LDA gives rhombohedral Al$_3$InP$_2$As$_2$ (R3m) a calculated band gap of 1.2 eV.